Formula; Symmetry; Functional; Result
La2Ni4SnAs3; P-4m2; r2SCAN meta-GGA; "V_zz(La) -4.59 ×10²¹ V/m²; asymmetry parameter of the electric field gradient at La 0.91; La quadrupolar coupling constant C_Q (absolute value) 22.8 MHz; position of the highest-frequency peak in the lanthanum NQR spectrum 4.46 MHz; V_zz(Sn) -22.4 ×10²¹ V/m²; asymmetry parameter of the electric field gradient at Sn 0.00"
tetragonal Cu₂VSe₄; P4̄2m; r2SCAN+rVV10; "V_zz(Cu) -1.10 ×10²¹ V/m²; asymmetry parameter of the electric field gradient at Cu 0.28; Cu quadrupolar coupling constant C_Q (absolute value) 5.87 MHz; position of the highest-frequency peak in the copper NQR spectrum 2.97 MHz; V_zz(V) -0.66 ×10²¹ V/m²; asymmetry parameter of the electric field gradient at V 0.00"
monoclinic Ca₅Cu₂; C2/c; r2SCAN meta-GGA; "V_zz(Cu) 1.96 ×10²¹ V/m²; asymmetry parameter of the electric field gradient at Cu 0.78; Cu quadrupolar coupling constant C_Q (absolute value) 10.4 MHz; position of the highest-frequency peak in the copper NQR spectrum 5.71 MHz"
Ba6RhP2Cl3; C2/m; r2SCAN+rVV10; "V_zz(Rh) 0.22 ×10²¹ V/m²; asymmetry parameter of the electric field gradient at Rh 0.81; V_zz(P) 1.62 ×10²¹ V/m²; asymmetry parameter of the electric field gradient at P 0.01"
tetragonal BeZnSi₂P₄; I4̄; r2SCAN meta-GGA; "V_zz(Be) 0.062 ×10²¹ V/m²; asymmetry parameter of the electric field gradient at Be 0.00; Be quadrupolar coupling constant C_Q (absolute value) 0.080 MHz; position of the highest-frequency peak in the beryllium NQR spectrum 0.040 MHz; V_zz(Zn) 0.124 ×10²¹ V/m²; asymmetry parameter of the electric field gradient at Zn 0.00"
Ta11Ru; Immm; r2SCAN meta-GGA; "V_zz(Ru) -0.61 ×10²¹ V/m²; asymmetry parameter of the electric field gradient at Ru 0.53; Ru quadrupolar coupling constant C_Q (absolute value) 6.77 MHz; position of the highest-frequency peak in the ruthenium NQR spectrum 1.93 MHz"
orthorhombic CsNpBr₄; Cmcm; r2SCAN+U; "V_zz(Cs) 4.72 ×10²¹ V/m²; asymmetry parameter of the electric field gradient at Cs 0.74; Cs quadrupolar coupling constant C_Q (absolute value) 0.391 MHz; position of the highest-frequency peak in the cesium NQR spectrum 0.079 MHz"
NaBiWO4(SeO4); I-4; r2SCAN meta-GGA; "V_zz(Na) 0.047 ×10²¹ V/m²; asymmetry parameter of the electric field gradient at Na 0.00; Na quadrupolar coupling constant C_Q (absolute value) 0.119 MHz; position of the highest-frequency peak in the sodium NQR spectrum 0.060 MHz; V_zz(Bi) -14.3 ×10²¹ V/m²; asymmetry parameter of the electric field gradient at Bi 0.00"
Cs2KAlP2; Ibam; r2SCAN+rVV10; "V_zz(Cs) -9.56 ×10²¹ V/m²; asymmetry parameter of the electric field gradient at Cs 0.98; Cs quadrupolar coupling constant C_Q (absolute value) 0.793 MHz; position of the highest-frequency peak in the cesium NQR spectrum 0.152 MHz; V_zz(K) -4.67 ×10²¹ V/m²; asymmetry parameter of the electric field gradient at K 0.32"
tetragonal Y₂Pt₄InSi₃; P4̄m2; r2SCAN meta-GGA; "V_zz(Y) 4.50 ×10²¹ V/m²; asymmetry parameter of the electric field gradient at Y 0.32; V_zz(In) -9.33 ×10²¹ V/m²; asymmetry parameter of the electric field gradient at In 0.00; In quadrupolar coupling constant C_Q (absolute value) 174 MHz; position of the highest-frequency peak in the indium NQR spectrum 29.0 MHz"
Sr2Mg5Ga3; P-4m2; r2SCAN meta-GGA; "V_zz(Sr) 3.14 ×10²¹ V/m²; asymmetry parameter of the electric field gradient at Sr 0.77; Sr quadrupolar coupling constant C_Q (absolute value) 23.2 MHz; position of the highest-frequency peak in the strontium NQR spectrum 3.67 MHz"
orthorhombic MgCrN₂; Pna2₁; r2SCAN meta-GGA; "V_zz(Mg) 0.72 ×10²¹ V/m²; asymmetry parameter of the electric field gradient at Mg 0.37; Mg quadrupolar coupling constant C_Q (absolute value) 3.47 MHz; position of the highest-frequency peak in the magnesium NQR spectrum 1.01 MHz; V_zz(Cr) -0.93 ×10²¹ V/m²; asymmetry parameter of the electric field gradient at Cr 0.83"
tetragonal LaYAg; I4mm; r2SCAN meta-GGA; "V_zz(La) -4.82 ×10²¹ V/m²; asymmetry parameter of the electric field gradient at La 0.00; La quadrupolar coupling constant C_Q (absolute value) 24.0 MHz; position of the highest-frequency peak in the lanthanum NQR spectrum 5.14 MHz; V_zz(Y) 4.27 ×10²¹ V/m²; asymmetry parameter of the electric field gradient at Y 0.00"
monoclinic Sc₂Zr₂Co₂In₅; P2/m; r2SCAN meta-GGA; "V_zz(Sc) 2.54 ×10²¹ V/m²; asymmetry parameter of the electric field gradient at Sc 0.17; Sc quadrupolar coupling constant C_Q (absolute value) 13.5 MHz; position of the highest-frequency peak in the scandium NQR spectrum 2.89 MHz; V_zz(Zr) -4.80 ×10²¹ V/m²; asymmetry parameter of the electric field gradient at Zr 0.82"
trigonal Ni₂ZnSi₂; P3̄m1; r2SCAN meta-GGA; "V_zz(Ni) 2.30 ×10²¹ V/m²; asymmetry parameter of the electric field gradient at Ni 0.00; Ni quadrupolar coupling constant C_Q (absolute value) 9.01 MHz; position of the highest-frequency peak in the nickel NQR spectrum 4.50 MHz; V_zz(Zn) 8.80 ×10²¹ V/m²; asymmetry parameter of the electric field gradient at Zn 0.00"
tetragonal Pd₁₂AgAl₃; P4/mmm; r2SCAN meta-GGA; "V_zz(Ag) 1.15 ×10²¹ V/m²; asymmetry parameter of the electric field gradient at Ag 0.00"